Q: What does PBEsol+DMFT give for Co7Al in Fm-3m (+0.8% biaxial strain in the (001) plane)?
A: The γel is 83.68 mJ/(mol K²).

Q: What does PBEsol+DMFT give for NiCuAl₂ in P3m1?
A: The γel is 4.320 mJ/(mol K²).

Q: What does PBEsol+DMFT give for HfRhNiZn in I4̄m2?
A: The γel is 3.476 mJ/(mol K²).

Task: estimate the PBEsol+DMFT result for NbVTe₄ in P3̄m1 ((1,1) superlattice).
Answer: γel 19.962 mJ/(mol K²)

Task: estimate the PBEsol+DMFT result for Ni₃N (nickel nitride) in P6₃22 (+3% biaxial strain in (101̄0), no Poisson relaxation).
Answer: γel 9.792 mJ/(mol K²)

Task: estimate the PBEsol+DMFT result for V₆N₂O in P3̄1m.
Answer: γel 21.186 mJ/(mol K²)

Q: What does PBEsol+DMFT give for Ni₄Cd₃Al in I4/mmm?
A: The γel is 14.120 mJ/(mol K²).

Task: estimate the PBEsol+DMFT result for a RuPt(110) slab in P4/mmm (5.7 Å thick).
Answer: γel 7.794 mJ/(mol K²)